Computed values

Ge2 La2 Sc1 (Immm, orthorhombic) by r2SCAN -> energy above hull 68 meV/atom, cohesive energy 4.80 eV/atom, states at Fermi level 0.43 per eV per atom, unenhanced Sommerfeld coefficient 5.10 mJ/(mol K²), density 5.85 g/cm³
Al1 La2 Ni2 (Immm, orthorhombic) by r2SCAN -> energy above hull 24 meV/atom, cohesive energy 4.55 eV/atom, states at Fermi level 0.75 per eV per atom, unenhanced Sommerfeld coefficient 8.85 mJ/(mol K²), density 6.72 g/cm³
TiPt6Al (P4/mmm) by r2SCAN -> energy above hull 0.0 meV/atom, cohesive energy 6.14 eV/atom, states at Fermi level 0.50 per eV per atom, unenhanced Sommerfeld coefficient 9.44 mJ/(mol K²), density 17.37 g/cm³, formation energy with spin-orbit coupling -0.825 eV/atom
Cu2 Ni1 Pd1 (P4/mmm, tetragonal) by r2SCAN -> energy above hull 86 meV/atom, cohesive energy 4.13 eV/atom, states at Fermi level 0.58 per eV per atom, unenhanced Sommerfeld coefficient 5.52 mJ/(mol K²), density 10.02 g/cm³
At6 Eu1 Fr2 Li1 (Fm-3m, cubic) by r2SCAN+rVV10 -> energy above hull 17 meV/atom, states at Fermi level 0.76 per eV per atom, unenhanced Sommerfeld coefficient 17.9 mJ/(mol K²), density 6.61 g/cm³, formation energy with spin-orbit coupling -1.239 eV/atom
Ag1 Pd3 Se6 (P21/m, monoclinic) by r2SCAN -> energy above hull 62 meV/atom, cohesive energy 3.28 eV/atom, states at Fermi level 0.25 per eV per atom, unenhanced Sommerfeld coefficient 5.8 mJ/(mol K²), density 6.70 g/cm³
Au2 Ca8 Rh1 (C2/m, monoclinic) by r2SCAN -> energy above hull 73 meV/atom, cohesive energy 3.03 eV/atom, states at Fermi level 0.89 per eV per atom, unenhanced Sommerfeld coefficient 23.0 mJ/(mol K²), density 4.19 g/cm³, formation energy with spin-orbit coupling -0.413 eV/atom
Au1 Sb4 (P21/c, monoclinic) by r2SCAN+rVV10 -> energy above hull 80 meV/atom, cohesive energy 2.95 eV/atom, states at Fermi level 0.37 per eV per atom, unenhanced Sommerfeld coefficient 4.35 mJ/(mol K²), density 8.01 g/cm³, formation energy with spin-orbit coupling 0.046 eV/atom
Ag1 Ni5 Te8 (F-43m, cubic) by r2SCAN -> energy above hull 38 meV/atom, cohesive energy 3.33 eV/atom, states at Fermi level 0.62 per eV per atom, unenhanced Sommerfeld coefficient 20.4 mJ/(mol K²), density 7.35 g/cm³, formation energy with spin-orbit coupling -0.168 eV/atom
Bi1 Cu1 Pd14 (Amm2, orthorhombic) by r2SCAN -> energy above hull 40 meV/atom, cohesive energy 4.03 eV/atom, states at Fermi level 1.15 per eV per atom, unenhanced Sommerfeld coefficient 43.4 mJ/(mol K²), density 11.95 g/cm³, formation energy with spin-orbit coupling -0.037 eV/atom
Gd2 S6 Y3 (C2/m, monoclinic) by r2SCAN -> energy above hull 0.0 meV/atom, cohesive energy 5.82 eV/atom, states at Fermi level 0.35 per eV per atom, unenhanced Sommerfeld coefficient 9.0 mJ/(mol K²), density 5.03 g/cm³
Th2Zn17 (R-3m) by r2SCAN -> energy above hull 0.0 meV/atom, cohesive energy 2.20 eV/atom, states at Fermi level 0.21 per eV per atom, unenhanced Sommerfeld coefficient 9.3 mJ/(mol K²), density 8.63 g/cm³, formation energy with spin-orbit coupling -0.260 eV/atom
Ba3 Rh3 Sn1 (Cmcm, orthorhombic) by r2SCAN -> energy above hull 15 meV/atom, cohesive energy 4.08 eV/atom, states at Fermi level 0.60 per eV per atom, unenhanced Sommerfeld coefficient 9.94 mJ/(mol K²), density 7.24 g/cm³, formation energy with spin-orbit coupling -0.408 eV/atom
Bi1 Co1 O6 Rh1 (P312, trigonal) by r2SCAN+U -> energy above hull 67 meV/atom, states at Fermi level 0.36 per eV per atom, unenhanced Sommerfeld coefficient 7.56 mJ/(mol K²), density 7.63 g/cm³, formation energy with spin-orbit coupling -0.976 eV/atom
Sr2NiSi (Amm2) by r2SCAN -> energy above hull 99 meV/atom, cohesive energy 3.56 eV/atom, states at Fermi level 0.43 per eV per atom, unenhanced Sommerfeld coefficient 4.00 mJ/(mol K²), density 4.00 g/cm³
Co9 Mn1 Nb2 (P4/mmm, tetragonal) by r2SCAN -> energy above hull 123 meV/atom, cohesive energy 4.86 eV/atom, states at Fermi level 0.70 per eV per atom, unenhanced Sommerfeld coefficient 19.8 mJ/(mol K²), density 8.97 g/cm³
Al2 Cu2 Y1 (I4/mmm, tetragonal) by r2SCAN -> energy above hull 24 meV/atom, cohesive energy 4.28 eV/atom, states at Fermi level 0.45 per eV per atom, unenhanced Sommerfeld coefficient 5.30 mJ/(mol K²), density 5.25 g/cm³
Nb5 Ta4 (I4/mmm, tetragonal) by r2SCAN -> energy above hull 3 meV/atom, cohesive energy 7.11 eV/atom, states at Fermi level 1.28 per eV per atom, unenhanced Sommerfeld coefficient 27.18 mJ/(mol K²), density 12.17 g/cm³, formation energy with spin-orbit coupling -0.005 eV/atom
As4 Hf1 Ni1 Pd3 Zr2 (Pm, monoclinic) by r2SCAN -> energy above hull 19 meV/atom, cohesive energy 5.08 eV/atom, states at Fermi level 0.10 per eV per atom, unenhanced Sommerfeld coefficient 2.6 mJ/(mol K²), density 8.86 g/cm³, formation energy with spin-orbit coupling -0.877 eV/atom
Ga3 Si3 Y10 (P-62m, hexagonal) by r2SCAN -> energy above hull 10 meV/atom, cohesive energy 4.67 eV/atom, states at Fermi level 0.45 per eV per atom, unenhanced Sommerfeld coefficient 17.1 mJ/(mol K²), density 4.79 g/cm³
ScMnSi (P-62m) by r2SCAN -> energy above hull 8 meV/atom, cohesive energy 4.65 eV/atom, states at Fermi level 0.56 per eV per atom, unenhanced Sommerfeld coefficient 3.96 mJ/(mol K²), density 4.30 g/cm³; vs lab value: density = 4.44 g/cm³ (Fe2P type, X-ray density, X-ray diffraction)
Co1 Ir6 Rh1 (P4/mmm, tetragonal) by r2SCAN -> energy above hull 27 meV/atom, cohesive energy 6.60 eV/atom, states at Fermi level 0.78 per eV per atom, unenhanced Sommerfeld coefficient 14.72 mJ/(mol K²), density 19.77 g/cm³, formation energy with spin-orbit coupling 0.002 eV/atom
MnFe3Ni6 (P21/m) by r2SCAN -> energy above hull 25 meV/atom, cohesive energy 4.64 eV/atom, states at Fermi level 0.53 per eV per atom, unenhanced Sommerfeld coefficient 12.5 mJ/(mol K²), density 8.50 g/cm³
Si3 Y4 Zn1 (Pmm2, orthorhombic) by r2SCAN -> energy above hull 5 meV/atom, cohesive energy 4.78 eV/atom, states at Fermi level 0.48 per eV per atom, unenhanced Sommerfeld coefficient 9.04 mJ/(mol K²), density 4.70 g/cm³
C3 La1 Sc1 W2 (Cm, monoclinic) by r2SCAN -> energy above hull 106 meV/atom, cohesive energy 6.95 eV/atom, states at Fermi level 0.20 per eV per atom, unenhanced Sommerfeld coefficient 3.36 mJ/(mol K²), density 9.31 g/cm³, formation energy with spin-orbit coupling -0.269 eV/atom
hexagonal Laves phase TiFe2 by r2SCAN -> energy above hull 7 meV/atom, cohesive energy 4.88 eV/atom, states at Fermi level 0.51 per eV per atom, unenhanced Sommerfeld coefficient 3.60 mJ/(mol K²), density 6.64 g/cm³
Al3 Cu2 Fe1 (P4/mmm, tetragonal) by r2SCAN -> energy above hull 5 meV/atom, cohesive energy 4.12 eV/atom, states at Fermi level 0.17 per eV per atom, unenhanced Sommerfeld coefficient 2.40 mJ/(mol K²), density 5.86 g/cm³
Al1 Fe1 Ru2 (P4/mmm, tetragonal) by r2SCAN -> energy above hull 8 meV/atom, cohesive energy 5.59 eV/atom, states at Fermi level 0.66 per eV per atom, unenhanced Sommerfeld coefficient 6.16 mJ/(mol K²), density 9.08 g/cm³
LaCr2C2 (I4/mmm) by r2SCAN -> energy above hull 88 meV/atom, cohesive energy 5.35 eV/atom, states at Fermi level 0.41 per eV per atom, unenhanced Sommerfeld coefficient 4.85 mJ/(mol K²), density 6.72 g/cm³
As3 Ba1 Cu1 Hf1 (Cmcm, orthorhombic) by r2SCAN -> energy above hull 20 meV/atom, cohesive energy 4.36 eV/atom, states at Fermi level 0.17 per eV per atom, unenhanced Sommerfeld coefficient 2.46 mJ/(mol K²), density 6.95 g/cm³, formation energy with spin-orbit coupling -0.877 eV/atom
Sr3Rh7P2 (R-3m) by r2SCAN -> energy above hull 0.0 meV/atom, cohesive energy 4.87 eV/atom, states at Fermi level 0.66 per eV per atom, unenhanced Sommerfeld coefficient 18.6 mJ/(mol K²), density 7.98 g/cm³
B2 Hf1 Rh5 Sc2 (P4/mbm, tetragonal) by r2SCAN -> energy above hull 16 meV/atom, cohesive energy 6.34 eV/atom, states at Fermi level 0.19 per eV per atom, unenhanced Sommerfeld coefficient 4.5 mJ/(mol K²), density 9.58 g/cm³, formation energy with spin-orbit coupling -0.944 eV/atom